| Compound | Space group | System | Method | Remark | Result |
|---|---|---|---|---|---|
| C2 Nb1 Ti3 | R-3m | - | r2SCAN meta-GGA | - | field gradient Vzz (Ti) 0.91 ×10²¹ V/m²; field gradient's asymmetry (Ti) 0.17; quadrupole coupling size (Ti) 5.42 MHz; highest NQR line (Ti) 1.16 MHz; field gradient Vzz (Nb) -0.22 ×10²¹ V/m²; field gradient's asymmetry (Nb) 0.00 |
| Ge2 Mg1 O6 V1 | P2_1/c | - | HSE06 hybrid DFT | - | computed least direct gap 1.37 eV |
| Ba2Ti5O9 | P4/mmm | La substituting for Ba, 1 in 4 | WC | doubtful: it includes the strain energy of another functional's geometry | substitution energy -0.70 eV |
| olivine-type Ca2SiSe4 | - | Si self-interstitial (Si_i) | r2SCAN+rVV10 with HSE06 band edges | - | zero phonon line (electron capture at charge +2) 1.87 eV; relaxation energy (electron capture at charge +2) 0.37 eV; mean phonon energy (electron capture at charge +2) 23 meV; lower bound on the Huang Rhys factor (electron capture at charge +2) 15.9; classical barrier to nonradiative capture (electron capture at charge +2) 1.51 eV; emission peak if radiative (electron capture at charge +2) 1.50 eV |
| Cs1 Si1 | I4_1/acd | - | HSE06 hybrid DFT | - | computed least direct gap 1.77 eV |
| Al1 O6 Sc3 | Cmc2_1 | at T = 300 K | r2SCAN meta-GGA | - | frequency below which heat is carried (50%) 93 cm-1; frequency below which heat is carried (90%) 275 cm-1 |
| Si1 Sr2 Zn1 | Amm2 | - | DFT (PBEsol) | - | volume 28.6 Å³/atom |
| Cs1 K2 O4 Re1 | I-4 | - | r2SCAN shifted to the HSE06 gap | - | refractive index at long wavelengths 1.85; electronic permittivity 3.41; refractive index at 589 nm 1.90; birefringence at long wavelengths 0.093; birefringence at 589 nm 0.091; Abbe number 20 |
| CsBeVO4 | Pnma | - | r2SCAN meta-GGA | - | electron mass (along c) 2.2 m_e; electron mass (along a) 3.6 m_e; electron mass (along b) 3.8 m_e |
| WC-type RuB | - | - | PBEsol+DMFT | - | largest lasting moment of a d shell in the paramagnet 0.034 μB; largest instantaneous moment of a d shell 1.507 μB; mass enhancement of the quasiparticles 1.127 |
| Al5 Ca1 Ir1 | P4/mmm | - | r2SCAN meta-GGA | - | formation energy -0.53 eV/atom |
| CaPdGa4 | Cmcm | - | r2SCAN meta-GGA | - | unscreened plasma energy of free electrons 5.32 eV; least unscreened plasma energy over polarisations 4.51 eV; lowest plasmon 13.48 eV; plasmonic quality −ε1/ε2 at 633 nm 0.49; sunlight absorbed by an opaque piece 29 %; daylight through a 10 nm film 18 % |